First-principles data

- CsNa<sub>2</sub>LaCl<sub>6</sub> in R3: r2SCAN+rVV10 shifted to the HSE06 gap direct absorption onset at α = 1 μm⁻¹ 6.62 eV, computed optical absorption onset relative to E<sub>g</sub> 0.05 eV, direct absorption onset at α = 10 μm⁻¹ 6.72 eV, absorption coefficient at 589 nm from direct transitions 0.00 per μm, maximum theoretical PV efficiency for a 0.5-micrometer-thick absorber (direct absorption only) 0.0 %
- KSmSe<sub>2</sub> in R-3m: r2SCAN+rVV10 shifted to the HSE06 gap (remark: 4f levels left out) direct absorption onset at α = 1 μm⁻¹ 3.37 eV, computed optical absorption onset relative to E<sub>g</sub> 0.73 eV, direct absorption onset at α = 10 μm⁻¹ 3.48 eV, absorption coefficient at 589 nm from direct transitions 0.00 per μm, maximum theoretical PV efficiency for a 0.5-micrometer-thick absorber (direct absorption only) 1.4 %
- PbCo<sub>3</sub>(CO<sub>3</sub>)<sub>4</sub> in R32: r2SCAN+U shifted to the HSE06 gap direct absorption onset at α = 1 μm⁻¹ 4.53 eV, computed optical absorption onset relative to E<sub>g</sub> 0.09 eV, direct absorption onset at α = 10 μm⁻¹ 5.73 eV, absorption coefficient at 589 nm from direct transitions 0.00 per μm, maximum theoretical PV efficiency for a 0.5-micrometer-thick absorber (direct absorption only) 0.0 %
- Ca<sub>4</sub>NBr<sub>5</sub> in C2/m: r2SCAN+rVV10 shifted to the HSE06 gap direct absorption onset at α = 1 μm⁻¹ 3.85 eV, computed optical absorption onset relative to E<sub>g</sub> 0.06 eV, direct absorption onset at α = 10 μm⁻¹ 4.19 eV, absorption coefficient at 589 nm from direct transitions 0.00 per μm, maximum theoretical PV efficiency for a 0.5-micrometer-thick absorber (direct absorption only) 0.2 %
- BiSbCl<sub>6</sub> in P1: r2SCAN+rVV10 shifted to the HSE06 gap direct absorption onset at α = 1 μm⁻¹ 3.61 eV, computed optical absorption onset relative to E<sub>g</sub> 0.17 eV, direct absorption onset at α = 10 μm⁻¹ 4.03 eV, absorption coefficient at 589 nm from direct transitions 0.00 per μm, maximum theoretical PV efficiency for a 0.5-micrometer-thick absorber (direct absorption only) 0.8 %
- C<sub>20</sub>H<sub>12</sub>ClFO<sub>2</sub>S in P-1: r2SCAN+rVV10 shifted to the HSE06 gap direct absorption onset at α = 1 μm⁻¹ 3.31 eV, computed optical absorption onset relative to E<sub>g</sub> 0.10 eV, direct absorption onset at α = 10 μm⁻¹ 3.33 eV, absorption coefficient at 589 nm from direct transitions 0.00 per μm, maximum theoretical PV efficiency for a 0.5-micrometer-thick absorber (direct absorption only) 2.1 %
- PbAcTaO<sub>6</sub> in P-31c: r2SCAN shifted to the HSE06 gap direct absorption onset at α = 1 μm⁻¹ 3.69 eV, computed optical absorption onset relative to E<sub>g</sub> 0.18 eV, direct absorption onset at α = 10 μm⁻¹ 4.25 eV, absorption coefficient at 589 nm from direct transitions 0.00 per μm, maximum theoretical PV efficiency for a 0.5-micrometer-thick absorber (direct absorption only) 0.7 %
- TlNpF5 in Immm: r2SCAN shifted to the HSE06 gap direct absorption onset at α = 1 μm⁻¹ 4.67 eV, computed optical absorption onset relative to E<sub>g</sub> 0.65 eV, direct absorption onset at α = 10 μm⁻¹ 6.39 eV, absorption coefficient at 589 nm from direct transitions 0.00 per μm, maximum theoretical PV efficiency for a 0.5-micrometer-thick absorber (direct absorption only) 0.0 %
- Li2Pb2NpO6 in P-3: r2SCAN+rVV10 shifted to the HSE06 gap direct absorption onset at α = 1 μm⁻¹ 3.90 eV, computed optical absorption onset relative to E<sub>g</sub> 0.78 eV, direct absorption onset at α = 10 μm⁻¹ 4.03 eV, absorption coefficient at 589 nm from direct transitions 0.00 per μm, maximum theoretical PV efficiency for a 0.5-micrometer-thick absorber (direct absorption only) 0.3 %
- C<sub>12</sub>H<sub>32</sub>N<sub>2</sub>O<sub>20</sub>P<sub>4</sub>Sn<sub>6</sub> in P-1: r2SCAN+rVV10 shifted to the HSE06 gap direct absorption onset at α = 1 μm⁻¹ 4.55 eV, computed optical absorption onset relative to E<sub>g</sub> 0.00 eV, direct absorption onset at α = 10 μm⁻¹ 4.55 eV, absorption coefficient at 589 nm from direct transitions 0.00 per μm, maximum theoretical PV efficiency for a 0.5-micrometer-thick absorber (direct absorption only) 0.0 %
- Ca<sub>3</sub>Al<sub>2</sub>N<sub>4</sub> in Pnna: r2SCAN shifted to the HSE06 gap direct absorption onset at α = 1 μm⁻¹ 4.03 eV, computed optical absorption onset relative to E<sub>g</sub> 0.40 eV, direct absorption onset at α = 10 μm⁻¹ 4.43 eV, absorption coefficient at 589 nm from direct transitions 0.00 per μm, maximum theoretical PV efficiency for a 0.5-micrometer-thick absorber (direct absorption only) 0.0 %
- Cs<sub>3</sub>I<sub>2</sub>Cl in P-3m1: r2SCAN shifted to the HSE06 gap + SOC direct absorption onset at α = 1 μm⁻¹ 4.82 eV, computed optical absorption onset relative to E<sub>g</sub> 0.10 eV, direct absorption onset at α = 10 μm⁻¹ 5.36 eV, absorption coefficient at 589 nm from direct transitions 0.00 per μm, maximum theoretical PV efficiency for a 0.5-micrometer-thick absorber (direct absorption only) 0.0 %